Calculated properties

r²SCAN+rVV10 gives AuSnGeTe3 [P21/m] a states at Fermi level with spin-orbit coupling of 0.35 per eV per atom.